r2SCAN predicts that the (010) surface of Ni7 Pd1 Si8 (P-1) (NSP calculation) has a surface energy σ of 1.8 J/m2.